| Formula | Space group | Method | Remark | Result |
|---|---|---|---|---|
| Ruddlesden-Popper distrontium titanate | I4/mmm, #139 | RPBE | - | unit-cell volume 200.3 Å³; number of formula units Z 2 |
| ordered K₁.₅Na₀.₅TeO₃ | P3̄, #147 | GGA-PBEsol | - | conventional cell volume (12 atoms) 216.2 Å³ |
| Ca₂CuNiN₂ | Pmmm, #47 | r2SCAN meta-GGA | - | unit cell volume 89.22 Å³; number of atoms in the cell 6 |
| TaW | R3̄m, #166 | PET-OMat-S (machine-learned potential) | - | unit cell volume (hexagonal axes) 409.9 Å³; number of formula units Z 12 |
| stannite CuZn₂GaSe₄ | I4̄2m, #121 | DFT-LDA | - | cell volume V 343.2 Å³; number of atoms in the cell 16 |
| Sr₂LuBiO₆ | P2₁/c, #14 | r2SCAN meta-GGA | - | unit-cell volume (Z = 2) 290.2 Å³ |
| RuNb₄VN₆ | P3m1, #156 | PET-OMat-S (machine-learned potential) | - | unit cell volume 126.7 Å³; number of atoms in the cell 12 |
| CeSi2 | I41/amd | GGA-PBEsol | - | volume of the unit cell (Z = 4) 230.3 Å³ |
| Sc2CCl2 | R-3m | rev-vdW-DF2 | - | unit cell volume (hexagonal axes) 268.8 Å³; number of formula units Z 3 |
| RuAl | P2/m | HSE06 hybrid DFT | - | volume of the unit cell 81.56 Å³; number of atoms in the cell 6; volume per atom 13.59 Å³ |
| Mg₅MnPt₆ | Immm, #71 | GGA-PBEsol | not the ground state | volume of the conventional unit cell 363.5 Å³; number of formula units Z 2 |
| TiMoCN | R3m | PET-MAD-S 1.6 (machine-learned potential) | - | cell volume V (hexagonal axes, 12 atoms) 120.2 Å³ |
| MgCdS₂ | I4₁/amd, #141 | HSE06 hybrid DFT | - | cell volume V 304.3 Å³; number of formula units Z 4 |
| Mo₄C₃ | R3̄m, #166 | vdW-DF-cx | - | volume of the unit cell (hexagonal axes, Z = 3) 236.4 Å³ |
| HfFe6Ga6 | Immm | r2SCAN meta-GGA | - | unit-cell volume 359.6 Å³; number of formula units Z 2 |
| BaPbGe₂O₆ | Fm3̄m, #225 | HSE12 | - | unit-cell volume (40 atoms) 458.2 Å³ |
| Ti₅S₄ | I4/m, #87 | PET-OMat-S (machine-learned potential) | - | volume of the conventional unit cell (18 atoms) 298.3 Å³ |
| Hg3SSeTe | P3m1 | GGA-PBEsol | - | unit cell volume 177.8 Å³; number of atoms in the cell 6 |
| Sr2Au | Pnnm | r2SCAN meta-GGA | - | unit cell volume (Z = 2) 249.3 Å³ |
| Na4SI2 | I4/mmm | HSEsol | - | unit cell volume (Z = 2) 435.5 Å³ |
| WTiMo₂Te₈ | Imm2, #44 | rev-vdW-DF2 | - | unit-cell volume (24 atoms) 614.2 Å³ |
| bismuth(I) iodide | P6₃/mmc, #194 | r²SCAN+D3(BJ) | - | unit cell volume (4 atoms) 184.3 Å³ |
| Li3H2 | P-3m1 | r²SCAN+rVV10 | - | cell volume (Z = 1) 50.90 Å³ |
| CeBi2O4Se | P4/mmm | r²SCAN+rVV10 | - | unit cell volume (Z = 1) 132.0 Å³; volume per atom 16.50 Å³ |